Calculated properties

In2O (space group P-3m1) was studied in WC, where its DOS near E_F (about ±0.2 eV) equals 0.190 states/eV per atom and its average electron speed at the Fermi level equals 6.520 10⁵ m/s. Within r²SCAN+U, BiMgFe2O6 (space group No. 146) is found to have a single-crystal elastic constant C15 of 6.0 GPa. GdRuB2 (space group No. 62) was studied in r2SCAN, where its single-crystal elastic constant C11 equals 310 GPa, its single-crystal elastic constant C12 equals 86.6 GPa, its single-crystal elastic constant C13 equals 121 GPa, its single-crystal elastic constant C22 equals 361 GPa, its single-crystal elastic constant C23 equals 128 GPa and its single-crystal elastic constant C33 equals 304 GPa. Within r²SCAN with HSE06 band edges, a Mg-on-vanadium antisite (Mg_V) in maricite-type AgMgVO4 (remark: further charges may be stable) is found to have a PL FWHM (300 K, hole capture, initial charge -2) of 0.44 eV.